Calculated properties

crystal	method	log10 of the solubility per cm³	supersaturation [eV]
Ti-doped (10^18.85 cm⁻³) MoTe$_2$ alloyed with 20% MoSe$_2$ and grown at 760 °C with an anion share of 0.8	VASP (PBEsol with hybrid band edges)	19.13	-0.106